Q: What does r2SCAN+D4 give for Bi₂Se₂IBr [Pm]?
A: The formation energy per atom is -0.67 eV per atom.